{"compound": "CuPt-ordered AlGaAs2", "method": "PET-OMat-S (machine-learned potential)", "unit cell volume (hexagonal axes) [Å³]": 284.1, "number of formula units Z": 3}
{"compound": "GaCuTeSe", "space_group": "Cc", "method": "r²SCANh", "unit cell volume (Z = 4) [Å³]": 390.2}
{"compound": "Ti2IrCo", "space_group": "R-3m", "method": "HSE12s", "unit cell volume (hexagonal axes) [Å³]": 172.4, "number of formula units Z": 3}
{"compound": "BiBaS3", "space_group": "P-1", "method": "PBEsol", "unit cell volume [Å³]": 272.2, "number of formula units Z": 2, "volume per atom [Å³]": 27.22}
{"compound": "Ag2CaSiSe4", "space_group": "I222", "method": "SevenNet-0 (machine-learned potential)", "unit cell volume [Å³]": 399.1, "number of formula units Z": 2}
{"compound": "PbIBr2", "space_group": "C2/m", "method": "rev-vdW-DF2", "unit cell volume (16 atoms) [Å³]": 696.7, "volume per atom [Å³]": 43.54}
{"compound": "InSiS3", "space_group": "C2/m", "method": "HSE06+D3(BJ)", "unit cell volume [Å³]": 420.3, "number of formula units Z": 4}
{"compound": "TiSiO4", "space_group": "P321", "method": "PBEsol", "unit cell volume [Å³]": 227.6, "number of atoms in the cell": 12}
{"compound": "SnVTi", "space_group": "I4/mmm", "method": "PET-MAD-S 1.6 (machine-learned potential)", "unit cell volume [Å³]": 213.4, "number of formula units Z": 4, "volume per atom [Å³]": 17.79}
{"compound": "CrLi2NaF6", "space_group": "R-3", "method": "r2SCAN", "unit cell volume (hexagonal axes, 30 atoms) [Å³]": 327.2, "volume per atom [Å³]": 10.91}
{"compound": "SnSiGe2", "space_group": "P-4m2", "method": "PBEsol", "unit cell volume [Å³]": 98.40, "number of formula units Z": 1, "volume per atom [Å³]": 24.60}
{"compound": "CaV2O6", "space_group": "C2/m", "method": "PBEsol", "unit cell volume (18 atoms) [Å³]": 261.6, "volume per atom [Å³]": 14.53}
{"compound": "LiAsO2", "space_group": "P2_1/m", "method": "LDA", "remark": "doubtful: it relaxed to a cell whose proportions differ from the given one's by over 8%", "unit cell volume (Z = 2) [Å³]": 95.76, "volume per atom [Å³]": 11.97}
{"compound": "Pt2Sc", "space_group": "I4_1/amd", "method": "r2SCAN", "unit cell volume [Å³]": 391.2, "number of atoms in the cell": 24}
{"compound": "Y3LaN4", "space_group": "Pm-3m", "method": "PET-OMat-S (machine-learned potential)", "unit cell volume [Å³]": 126.4, "number of formula units Z": 1}
{"compound": "TaCu2Ge", "space_group": "P4/mmm", "method": "r2SCAN", "unit cell volume (4 atoms) [Å³]": 55.76}